orthorhombic CaAg$_{6}$Au$_{6}$ (space group Immm, #71) by r2SCAN meta-GGA -> average Bader volume of Ca 15.0 Å³, average Bader volume of Ag 18.4 Å³, average Bader volume of Au 20.5 Å³